Computed values

Q: What does r²SCAN give for the (10-10) surface of Nb2AlC MAX phase (P63/mmc) (remark: on (10−10), next to Al and Nb)?
A: The r2SCAN activation energy for dissociation of adsorbed N2 is 0.71 eV, the r2SCAN activation energy for N2 dissociation from the gas phase is 0.04 eV, the r2SCAN energy of N2 fragments coadsorbed on neighboring sites is -3.26 eV and the N2 dissociation TS energy (r2SCAN) is 0.038 eV.